Within r2SCAN with HSE06 band edges, Ga vacancy in SrGa2O4 (space group P21/c) (site 4e at 0.3 0.59 0.89) is found to have an unpaired-electron count n_unp at a net charge of -3 of 0.00.

Within r2SCAN with HSE06 band edges, K vacancy in KAgO (space group I4/mmm) (remark: further charges may be stable) is found to have an unpaired-electron count n_unp at a net charge of 0 of 1 and an unpaired-electron count n_unp at a net charge of -1 of 0.00.

Within r2SCAN+rVV10 with HSE06 band edges, a K substitutional on Ba in barium calcium telluride Ba2CaTe3 (space group P-3m1, no. 164) (remark: further charges may be stable) is found to have an unpaired-electron count n_unp at a net charge of 0 of 1 and an unpaired-electron count n_unp at a net charge of -1 of 0.00.

Within r2SCAN+rVV10 with HSE06 band edges, a missing Al atom in ordered In0.2Al0.8Sb (space group Imm2, no. 44) (Wyckoff 4d, x = 0, y = 0.4, z = 1.0) (remark: further charges may be stable) is found to have an unpaired-electron count n_unp at a net charge of +1 of 0.00, an unpaired-electron count n_unp at a net charge of -1 of 2, an unpaired-electron count n_unp at a net charge of -2 of 1 and an unpaired-electron count n_unp at a net charge of -3 of 0.00.

A native O interstitial in lanthanum palladium oxide La2Pd2O5 (space group P4_2/m, no. 84) was studied in r2SCAN with HSE06 band edges (remark: further charges may be stable), where its unpaired-electron count n_unp at a net charge of 0 equals 0.00, its unpaired-electron count n_unp at a net charge of -1 equals 1 and its unpaired-electron count n_unp at a net charge of -2 equals 0.00.

Within r2SCAN with HSE06 band edges, N on Sb's site in Ti2FePtSb2 (space group I-42d) is found to have an unpaired-electron count n_unp at a net charge of +2 of 0.00, an unpaired-electron count n_unp at a net charge of +1 of 3, an unpaired-electron count n_unp at a net charge of 0 of 2 and an unpaired-electron count n_unp at a net charge of -2 of 0.00.

A Si substitutional on B in PrBO3 (space group Pnma, no. 62) was studied in r2SCAN with HSE06 band edges, where its unpaired-electron count n_unp at a net charge of +1 equals 0.00, its unpaired-electron count n_unp at a net charge of 0 equals 1 and its unpaired-electron count n_unp at a net charge of -1 equals 0.00.

A Mg substitutional on Na in potassium sodium molybdenum oxide K5Na3Mo4O16 (space group P1, no. 1) (site at 0.7 0.36 0.08, multiplicity 1, Wyckoff letter a) was studied in r2SCAN with HSE06 band edges (remark: further charges may be stable), where its unpaired-electron count n_unp at a net charge of +1 equals 0.00 and its unpaired-electron count n_unp at a net charge of 0 equals 1.

An O substitutional on Br in cesium cadmium bromide CsCdBr3 (space group P6_3/mmc, no. 194) was studied in r2SCAN+rVV10 with HSE06 band edges, where its unpaired-electron count n_unp at a net charge of +1 equals 0.00, its unpaired-electron count n_unp at a net charge of 0 equals 1 and its unpaired-electron count n_unp at a net charge of -1 equals 0.00.

Within r2SCAN with HSE06 band edges, La vacancy in LaPdSbO6 (space group P312) is found to have an unpaired-electron count n_unp at a net charge of +1 of 4, an unpaired-electron count n_unp at a net charge of 0 of 3, an unpaired-electron count n_unp at a net charge of -1 of 2, an unpaired-electron count n_unp at a net charge of -2 of 1 and an unpaired-electron count n_unp at a net charge of -3 of 0.00.